Simulation summary

With GGA-PBEsol, we obtain for tetragonal CuZr2Y (No. 99) an in-plane ρλ product of 10.33 10⁻¹⁶ Ω m², a ρ0 × λ (∥ c) of 25.32 10⁻¹⁶ Ω m², a ν_VRH of 0.294, a polycrystalline longitudinal sound velocity of 4.505 km s⁻¹, a vt (polycrystal) of 2.432 km s⁻¹ and a Debye temperature derived from elastic moduli of 291.6 K.